ZnTi6N4 [Cmcm, orthorhombic], (001) slab; r2SCAN; E_surf: 2.2 J m⁻²
CsGeH3 [Pnma, orthorhombic]; r2SCAN; ΔE_hull: 0.0 meV atom⁻¹; cohesion energy: 2.53 eV atom⁻¹; mass density: 3.19 g/cc
Ag2RhAu [Cmmm]; MVS; mean density of states in a window of roughly ±0.4 eV centred on E_F: 0.643 states/eV per atom; degree of spin polarisation around E_F: -47.31 %; largest atomic spin magnetic moment: 0.899 Bohr magnetons
BaHfSe3 [Cmcm, orthorhombic], (001) slab, 10.4-Å-thick slab; WC; calculated direct gap E_g,dir: 1.333 eV
amorphous germanium-tellurium-sulfur (39 at.% Ge, 34 at.% Te and 27 at.% S); r2SCAN with HSE06's shift (remark: a learned potential made the glass; this method failed a lab check: Tauc gap, between like materials); calculated Tauc gap: 0.764 eV
Ag2GeS3 [Imm2, orthorhombic]; r2SCAN; vibrational free energy at 50 K: 31 meV atom⁻¹; vibrational free energy at 100 K: 24 meV atom⁻¹; vibrational free energy at 298 K: -36 meV atom⁻¹; vibrational free energy at 600 K: -186 meV atom⁻¹; vibrational free energy at 1000 K: -443 meV atom⁻¹
Sr2Pb4O4BrCl3 [P1], -2% biaxial strain in the (001) plane; rev-vdW-DF2; atomic volume: 24 A^3/atom
C8H7CoN3O2S2 [P-1, triclinic], (010) slab, outermost layer H (out of HN), subsurface H, S, half a layer of C, H (out of CH2), CHO (out of C3HO), 2 C (out of C3HO), N, CH (out of CH2), half a layer of C, H, N (out of HN) and CS, from the bulk band edges; r2SCAN+rVV10; surface IP: 5.5 eV
CaWON2 [P1]; HSE06 with spin–orbit coupling; undoped Seebeck coefficient α at 900 K (scattering rate ∝ DOS): -425 uV/K
ordered Mg0.75Zn0.25O [P-6m2, hexagonal]; rigid-ion Morse (force field); atomic volume: 11 A^3/atom
TiCuAgF8 [P3m1, trigonal], at p = 8 GPa; r2SCAN; atomic volume: 12 A^3/atom
ordered Cd0.5Hg0.5S [P-4m2, tetragonal], (100) slab, 18.6-Å-thick slab; SCAN+rVV10; conduction band minimum below the vacuum level: 5.1 eV
FrK4Br5 [Immm, orthorhombic]; HSE06; calculated bandgap energy: 5.2 eV
TaRh5Ga4 [P4/mmm, tetragonal]; r2SCAN (remark: metallic, and in good metals electrons carry most of the heat); B/G: 2.37; longitudinal wave velocity: 5.49 km s⁻¹; v_t: 2.85 km s⁻¹; average sound speed v_avg: 3.19 km s⁻¹; Debye characteristic temperature: 395 K; minimum lattice thermal conductivity: 1.1 W m-1 K-1
CoNi12Al3 [P4/mmm, tetragonal]; r2SCAN with spin–orbit coupling; orbital contribution to the Co magnetic moment with spins oriented along the c axis: 0.073 Bohr magnetons; orbital moment per Co atom (M ∥ a): 0.078 Bohr magnetons
Pt33Te31 [R3m], no spin; r2SCAN+rVV10; mass density: 11.99 g/cc; cohesion energy: 4.70 eV atom⁻¹; total density of states (TDOS) at E_F: 0.454 per eV per atom